Computed values

[r²SCAN+rVV10] Al₄C₃ (0001) [R3̄m] on MgGeN₂ (010) [Pna2₁]: work of separation = 1.36 J/m², shortest distance across = 1.93 Å, interface dipole = -0.41 eV